DFT results

Crystal, Space group, Theory, Remark, Total magnetic moment [μB/formula unit]
RbCr5S8, C2/m, HSE12s, other calculations of this phase find no net moment, 15.00
Ag16Al8ReB7Se32, P-4, HSEsol, -, 0.00
Mg2PBr, R-3m, DFT (r2SCAN), -, 0.00
monoclinic K2TlCrBr6, "P21/c, #14", r²SCAN+U+rVV10, -, 0.00
tetragonal BaZnSbH, "P4/nmm, #129", r²SCAN+rVV10, -, 0.00
NiAs-type NiSb, -, revTPSS, -, 0.00
LiCu2Ge, Fm-3m, DFT-PBEsol, -, 0.00
tetragonal Mg2Au, "I4/mcm, #140", DFT (r2SCAN), -, 0.00